Calculated properties

r²SCAN+rVV10 run on C2H4Cl2HgN4 (P21/c) finished: mean Bader charge on mercury atoms = 0.91 e, mean Bader charge on carbon atoms = 0.53 e, mean Bader charge on nitrogen atoms = -0.46 e, mean Bader charge on hydrogen atoms = 0.21 e, mean Bader charge on chlorine atoms = -0.48 e
r²SCAN+rVV10 run on C7H5Cl3O (P21/c) finished: mean Bader charge on carbon atoms = 0.21 e, mean Bader charge on hydrogen atoms = 0.08 e, mean Bader charge on oxygen atoms = -1.16 e, mean Bader charge on chlorine atoms = -0.22 e